Compound & Space group & Case & Theory & Result \\
\hline
Ti$_2$Rh intermetallic & I4/mmm & (001) in-plane biaxial strain of -2.4% & r2SCAN meta-GGA & lowest Γ-point phonon frequency excluding acoustic modes (imaginary reported as negative) 181.1 cm⁻¹ \\
ScV$_2$ intermetallic & P6/mmm & (0001) in-plane biaxial strain of +2% & optPBE-vdW & volume per atom 16.9 Å3/atom \\
Ba$_3$Ga$_4$O$_9$ (barium gallium oxide) & P-1 & - & r2SCAN+rVV10 & density ρ 5.25 g cm⁻³; E$_{hull}$ (compound itself excluded from the hull) -10 meV/atom; crystal binding energy relative to isolated atoms 5.35 eV per atom \\
orthorhombic ZnGeN2 & Pna21 & - & phonons at Γ and the response to a field (r2SCAN+rVV10) & static dielectric constant ε$_s$ (AMSET input) 9.9; ħω_po 83 meV \\